DFT results

rev-vdW-DF2 run on SSe47Si24 (#1) finished: net magnetic moment = 0.00 μB/formula unit
r2SCAN run on CaCu2Au3 (P6/mmm) finished: net magnetic moment = 0.00 μB/formula unit
r2SCAN run on Ag4TeSe2 (C2/m) finished: net magnetic moment = 0.00 μB/formula unit
r2SCAN run on K3LiCu2F9 (potassium lithium copper fluoride) (#164) finished: net magnetic moment = 0.00 μB/formula unit
r2SCANh run on FeRhO3 (iron rhodium oxide) (#194) finished: net magnetic moment = 0.00 μB/formula unit
PBEsol run on RuCo4 intermetallic (#12) (remark: doubtful; another spin order may be lower) finished: net magnetic moment = 5.0 μB/formula unit
r2SCAN run on NaZr4Se5 (R3m) finished: net magnetic moment = 0.26 μB/formula unit
LDA (VWN) run on MnTe2 (P63/mmc) (remark: not the ground state) finished: net magnetic moment = 2.91 μB/formula unit
r2SCAN+rVV10 run on K16SnSi7Se8S16 (Cm) finished: net magnetic moment = 0.00 μB/formula unit
r2SCAN run on GeLi2Si (#123) finished: net magnetic moment = 0.00 μB/formula unit
r2SCAN+rVV10 run on AgC2O2 (P21/c) finished: net magnetic moment = 0.00 μB/formula unit
vdW-DF-cx run on CrIr2Sn intermetallic (#225) (remark: another spin order may be lower) finished: net magnetic moment = 3.98 μB/formula unit